Computed values

Q: What does r2SCAN meta-GGA give for tetragonal Zr$_5$Ag intermetallic (P4/mmm)?
A: The plasma energy ħω_p is 3.67 eV, the root-mean-square Fermi velocity is 3.25 ×10⁵ m/s, the ρλ is 13.2 ×10⁻¹⁶ Ω m², the lowest free-carrier plasma energy is 2.69 eV, the maximum Drude plasma frequency is 4.07 eV and the ρλ along the most favorable axis is 10.6 ×10⁻¹⁶ Ω m².

Task: estimate the r2SCAN meta-GGA result for tetragonal Zr$_6$RuPt intermetallic (I4/mmm).
Answer: plasma energy ħω_p 3.80 eV, root-mean-square Fermi velocity 3.35 ×10⁵ m/s, ρλ 12.3 ×10⁻¹⁶ Ω m², lowest free-carrier plasma energy 3.05 eV, maximum Drude plasma frequency 4.13 eV and ρλ along the most favorable axis 10.6 ×10⁻¹⁶ Ω m²

Task: estimate the r2SCAN meta-GGA result for tetragonal Mn$_5$Si$_2$ (manganese silicide) (P4$_1$2$_1$2).
Answer: plasma energy ħω_p 0.89 eV, root-mean-square Fermi velocity 0.79 ×10⁵ m/s, ρλ 54.6 ×10⁻¹⁶ Ω m², lowest free-carrier plasma energy 0.74 eV, maximum Drude plasma frequency 1.13 eV and ρλ along the most favorable axis 36.1 ×10⁻¹⁶ Ω m²

Q: What does r2SCAN meta-GGA give for cubic ScZrCoCu intermetallic (F-43m)?
A: The plasma energy ħω_p is 4.41 eV, the root-mean-square Fermi velocity is 4.55 ×10⁵ m/s, the ρλ is 12.0 ×10⁻¹⁶ Ω m² and the transport spin polarization is 37 %.